{"compound": "Sc4CoCu3", "space_group": "P4/mmm", "system": "-2.4% biaxial strain in the (001) plane", "method": "PBEsol+DMFT", "linear specific heat coefficient γ [mJ/(mol K²)]": 17.504}
{"compound": "MnGa4O8", "space_group": "C2/m, #12", "method": "r2SCAN+U", "phonon entropy Sph(50 K) [J/(mol K)]": 8, "phonon entropy Sph(100 K) [J/(mol K)]": 42, "phonon entropy Sph(200 K) [J/(mol K)]": 130, "phonon entropy Sph(298 K) [J/(mol K)]": 213, "phonon entropy Sph(600 K) [J/(mol K)]": 400, "phonon entropy Sph(1000 K) [J/(mol K)]": 558}
{"compound": "Ti2PtC", "space_group": "R-3m, #166", "method": "DFT-r2SCAN", "E above hull [meV atom⁻¹]": 90, "E_coh per atom [eV atom⁻¹]": 6.57, "DOS at EF [per eV per atom]": 0.59, "unrenormalized Sommerfeld coefficient γ0 [mJ/(mol K²)]": 5.56, "density ρ [g cm⁻³]": 9.61, "energy of formation including the spin-orbit interaction [eV atom⁻¹]": -0.901}
{"compound": "La3Rh2In3", "space_group": "C2/m", "method": "DFT-r2SCAN", "E above hull [meV atom⁻¹]": 0.0, "E_coh per atom [eV atom⁻¹]": 4.53, "DOS at EF [per eV per atom]": 0.49, "unrenormalized Sommerfeld coefficient γ0 [mJ/(mol K²)]": 9.28, "density ρ [g cm⁻³]": 7.68}